Calculated properties

NaNpI4 in C2/m, 237Np Mössbauer spectrum by r²SCAN+rVV10 => Np isomer shift δ (vs. NpAl2) 27 mm/s
cubic HgNi4Np in F-43m, 237Np Mössbauer resonance by r²SCAN => Np isomer shift δ (vs. NpAl2) -11 mm/s
monoclinic NpNiTlS3 in P21/m, 237Np Mössbauer resonance by r²SCAN => Np isomer shift δ (vs. NpAl2) 7 mm/s
orthorhombic NpCsBr4 in Cmcm, 237Np Mössbauer resonance by r²SCAN => Np isomer shift δ (vs. NpAl2) 30 mm/s
SrAuNpTe3 in Cmcm, 237Np Mössbauer spectrum by r²SCAN+rVV10 => Np isomer shift δ (vs. NpAl2) 28 mm/s
monoclinic NpRb2O2F4 in C2/m, 237Np Mössbauer resonance by r²SCAN => Np isomer shift δ (vs. NpAl2) -53 mm/s
AgNpH2Cl8 in P-1, 237Np Mössbauer spectrum by r²SCAN+rVV10 => Np isomer shift δ (vs. NpAl2) -24 mm/s
cubic NpBiRb2O6 in Fm-3m, 237Np Mössbauer resonance by r²SCAN => Np isomer shift δ (vs. NpAl2) -79 mm/s, Np quadrupole interaction eQV_zz 0.00 mm/s